CuAl$_2$(110) [I4/mcm]/As$_2$Se$_3$(010) [P2$_1$/c] interface by r²SCAN+rVV10 (remark: this method failed a lab check: work of separation) → work of separation 0.67 J m-2
SrAl2Se4 (space group Cccm), N on Se's site, site 8l at 0.24 0.92 0 by r²SCAN+rVV10 with HSE06 band edges → zero-phonon transition energy for electron capture by the q = 0 defect 3.25 eV, lattice reorganization energy λ (e⁻ capture, initial q = 0) 1.08 eV, mean phonon energy of the q → q − 1 electron-capture transition with q = 0 34 meV, Huang–Rhys factor (lower bound) for electron capture in the 0 charge state 31.5, classical barrier height E$_b$ for radiationless electron capture at defect charge 0 1.08 eV, PL band maximum ħω_max for radiative capture of a CBM electron in charge state 0 2.17 eV
Ti7TaFe8 (space group Pm-3m), double counting: fixed, bands: r2scan, kelvin: 600 by r²SCAN+DMFT at 600 K with a fixed double counting → minimum of the magnetic-ion character at the VBM and at the CBM (DMFT, 0 if gapless or if the gap is set by a wide band) 0.00 %
NaAuCl$_6$ (space group C2/m) by r²SCAN+rVV10 → energy above the convex hull 68 meV/atom, cohesive energy (E$_{coh}$) 2.39 eV per atom, ρ 3.13 g cm⁻³, formation energy E$_f$ calculated with spin–orbit coupling (SOC) -0.792 eV per atom
CuPtF$_6$ (space group P$\bar{1}$) by DFT-r2SCAN (remark: without LO-TO splitting) → ω$_{max}$(Γ) 590 cm⁻¹
Rb$_2$CaPaS$_4$ (space group P2/m) by r²SCAN+rVV10 → net magnetization 0.0 μ_B/atom
La$_2$O$_2$Te (space group I4/mmm), interstitial tellurium, optimal growth conditions for forming the defect by r²SCAN with HSE06 band edges → charge-state +2 formation energy (E$_F$ at the VB maximum) 0.93 eV, charge-state +1 formation energy (E$_F$ at the VB maximum) 1.52 eV, charge-state 0 formation energy (E$_F$ at the VB maximum) 2.22 eV
K3V2Cl9 (space group P63/mmc) by r²SCAN with spin–orbit coupling → orbital moment μ$_L$ of V for spins parallel to the c axis -0.018 μ_B, V orbital moment for magnetization along the a axis -0.037 μ_B
KZrF$_5$·H$_2$O (space group P2$_1$/c) by DFT-r2SCAN → atomic volume 12 Å³ per atom
ordered TiMn$_2$Sn$_{0.5}$Ge$_{0.5}$ (space group P4/mmm), double counting: fixed, bands: pbesol, kelvin: 600 by PBEsol+DMFT at 600 K with a fixed double counting → minimum of the magnetic-ion character at the VBM and at the CBM (DMFT, 0 if gapless or if the gap is set by a wide band) 0.00 %
CaInSn (space group P6$_3$/mmc) by DFT-r2SCAN → imaginary dielectric function ε$_2$ (interband only) at 3 eV 20, imaginary dielectric function ε$_2$ (interband only) at 5 eV 5.9
HgCd4STe4 (space group R3m), +1.6% biaxial strain in the (0001) plane by Stillinger-Weber (force field) → frequency of the lowest Γ-point optical mode (negative values denote imaginary frequencies) 28.96 cm⁻¹